Calculated properties

- TaNb4Mo5 in P4/mmm: r2SCAN meta-GGA average volume per atom 16.7 Å^3/atom